DFT results

| Compound | Symmetry | Functional | Result |
|---|---|---|---|
| SrY12Co6 | No. 204 | r2SCAN | mean Bader basin volume (Y) 25.0 Å³; mean Bader basin volume (Sr) 27.1 Å³; mean Bader basin volume (Co) 27.9 Å³ |
| LaY4Bi5 | No. 71 | r2SCAN+rVV10 | mean Bader basin volume (La) 23.9 Å³; mean Bader basin volume (Y) 17.8 Å³; mean Bader basin volume (Bi) 45.4 Å³ |